First-principles data

P3221 SiO2(10-10) on Cmc21 Ge2ON2(110) by r²SCAN+rVV10 -> shortest nearest-neighbour distance across the interface 1.74 angstrom
hexagonal C (0001)/SnSe (100) (Pnma) interface by r²SCAN+rVV10 -> shortest nearest-neighbour distance across the interface 3.53 angstrom, interface dipole potential step ΔV -0.317 eV
tetragonal Sn (100)/tetragonal GeO₂ (110) interface by r²SCAN+rVV10 -> shortest nearest-neighbour distance across the interface 2.15 angstrom, interface dipole potential step ΔV -2.01 eV
Pm-3m FeCo(110) on P-6m2 InSe(0001) by r²SCAN+rVV10 -> shortest nearest-neighbour distance across the interface 2.33 angstrom, interface dipole potential step ΔV -0.12 eV
cubic ScAl₃ (110)/triclinic HfZrO₄ (101) [baddeleyite (-101)] interface by r²SCAN+rVV10 -> shortest nearest-neighbour distance across the interface 1.86 angstrom, interface dipole potential step ΔV 0.45 eV
cubic LaS (100)/c-BN (100) interface by r²SCAN+rVV10 -> shortest nearest-neighbour distance across the interface 2.29 angstrom, interface dipole potential step ΔV -4.77 eV
cubic ThN (100)/HfO₂ (010) (Pbca) interface by r²SCAN+rVV10 -> shortest nearest-neighbour distance across the interface 2.50 angstrom, interface dipole potential step ΔV -1.55 eV
bcc Nb (110)/cubic C (100) interface, coincidence cell 3 by r²SCAN+rVV10 -> shortest nearest-neighbour distance across the interface 2.10 angstrom, interface dipole potential step ΔV -0.564 eV
tetragonal TiAl (101)/monoclinic TiS₃ (001) interface by r²SCAN+rVV10 -> shortest nearest-neighbour distance across the interface 2.25 angstrom, interface dipole potential step ΔV -0.46 eV
cubic HoTl (100)/rock-salt LiF (100) interface by r²SCAN+rVV10 -> shortest nearest-neighbour distance across the interface 2.28 angstrom, interface dipole potential step ΔV 2.25 eV
cubic LaTe (100)/chalcopyrite CuBS₂ (110) interface by r²SCAN+rVV10 -> shortest nearest-neighbour distance across the interface 2.76 angstrom, interface dipole potential step ΔV -1.34 eV
cubic ScAs (100)/cubic BaO (100) interface, coincidence cell 2 by r²SCAN+rVV10 -> shortest nearest-neighbour distance across the interface 1.90 angstrom, interface dipole potential step ΔV 2.11 eV
TiSi₂ (010) (Cmcm)/tetragonal BaSe₃ (001) interface, coincidence cell 2 by r²SCAN+rVV10 -> shortest nearest-neighbour distance across the interface 2.43 angstrom, interface dipole potential step ΔV -0.812 eV
fcc Pd (111)/hexagonal Na₃P (0001) interface by r²SCAN+rVV10 -> shortest nearest-neighbour distance across the interface 2.49 angstrom, interface dipole potential step ΔV 3.54 eV
Fm-3m Ca(111) on Fm-3m ThO2(111) by r²SCAN+rVV10 -> shortest nearest-neighbour distance across the interface 2.31 angstrom, interface dipole potential step ΔV 1.16 eV
trigonal CaMg₂Sb₂ (0001)/cubic MgAl₂O₄ (100) interface by r²SCAN+rVV10 -> shortest nearest-neighbour distance across the interface 1.92 angstrom
tetragonal MoSi₂ (101)/orthorhombic LaAsTe (001) interface by r²SCAN+rVV10 -> shortest nearest-neighbour distance across the interface 2.54 angstrom, interface dipole potential step ΔV 1.38 eV
orthorhombic Cu₂GeTe₃ (101)/trigonal CaCd₂As₂ (0001) interface by r²SCAN+rVV10 -> shortest nearest-neighbour distance across the interface 2.50 angstrom, interface dipole potential step ΔV 1.00 eV
hexagonal Re (0001)/orthorhombic antiperovskite Sr₃SiO (100) interface by r²SCAN+rVV10 -> shortest nearest-neighbour distance across the interface 2.51 angstrom, interface dipole potential step ΔV 3.09 eV
L21 Co₂FeAl (100)/rhombohedral NaLuS₂ (101̄4) interface by r²SCAN+rVV10 -> shortest nearest-neighbour distance across the interface 2.31 angstrom, interface dipole potential step ΔV 0.94 eV
B2 TbMg (100)/cubic GeTe (100) interface by r²SCAN+rVV10 -> shortest nearest-neighbour distance across the interface 2.65 angstrom, interface dipole potential step ΔV -1.48 eV
Fm-3m ErSb(100) on Fm-3m SrSe(100) by r²SCAN+rVV10 -> shortest nearest-neighbour distance across the interface 3.01 angstrom, interface dipole potential step ΔV 1.51 eV
Fm-3m VN(100) on P-3m1 Ge2Sb2Te5(0001) by r²SCAN+rVV10 -> shortest nearest-neighbour distance across the interface 3.09 angstrom, interface dipole potential step ΔV -0.52 eV
perovskite Ti₃AlC (100)/PbFCl-type BaHCl (001) interface by r²SCAN+rVV10 -> shortest nearest-neighbour distance across the interface 2.51 angstrom, interface dipole potential step ΔV 0.22 eV